Calculated properties

C₆H₃F₃ (C2/c)
functional: PET-MAD-S 1.6+D3(BJ) (machine-learned potential)
unit cell volume (Z = 4): 517.7 Å³
volume per atom: 10.79 Å³

LaPtGe3 (I4mm)
functional: PET-OMat-S (machine-learned potential)
conventional cell volume: 206.1 Å³
number of atoms in the cell: 10

HgGe5Si2As2 (I-4m2)
functional: r2SCAN
unit cell volume: 462.6 Å³
number of atoms in the cell: 20

Co₄In₃Sn₄Pb (Amm2)
functional: r²SCAN+rVV10
conventional cell volume (24 atoms): 436.6 Å³

L10 PdHg
functional: PET-OMat-S (machine-learned potential)
volume of the unit cell: 36.21 Å³
number of formula units Z: 1

BaCdGa₃ (I-4m2)
functional: r2SCAN
volume of the unit cell (Z = 2): 237.2 Å³

Sc₈CO₃N₄ (R-3m)
functional: r2SCAN
unit cell volume (hexagonal axes, 48 atoms): 545.8 Å³

RuBiSb (P2₁/c)
functional: r2SCAN
unit cell volume: 273.4 Å³
number of atoms in the cell: 12
volume per atom: 22.78 Å³

V₇Tc₇Ni₃Al₄B₁₄ (Amm2)
functional: PBEsol
cell volume V: 688.8 Å³
number of formula units Z: 2

UReO₆ (P-3)
functional: r²SCAN+rVV10
volume of the conventional unit cell (72 atoms): 1014 Å³
volume per atom: 14.09 Å³

CaPt₂BP (I4mm)
functional: optB86b-vdW
volume of the unit cell (10 atoms): 148.6 Å³

FeSbO₄ (F222)
functional: PBE
volume of the unit cell (24 atoms): 307.4 Å³